Simulation summary

At the DFT-PBEsol level, Bi1 In6 Sb1 Te4 (C2/m) shows a lowest q = 0 optical phonon frequency ν_opt (minus sign if imaginary) of 30.30 cm-1.
At the DFT-PBEsol level, ordered SnS0.25Se0.5Te0.25 (P4/mmm) shows a lowest q = 0 optical phonon frequency ν_opt (minus sign if imaginary) of -73.51 cm-1.